Computed values

Fe7Ir [I4/mmm]
functional: DFT-r2SCAN
lattice constant a: 4.118 Å
c: 11.55 Å